## HfSnS2Se2 in Pm, sheet, 1 layer
PET-OMat-S+D3(BJ) (machine-learned potential) results
cleavage energy: 0.34 J m-2

## monoclinic W₃S₄Se₂ in Cm, 2D form, 2 layers
PBE+D3(BJ) results
cleavage energy: 0.60 J m-2

## tetragonal ferrous sulfide (FeS) in P4/nmm, 2D form, 1 layer
r2SCAN+rVV10 results
cleavage energy: 0.40 J m-2

## hexagonal H₂CdO₂, 2D form, 3 layers
PBEsol+D3(BJ) results
cleavage energy: 1.01 J m-2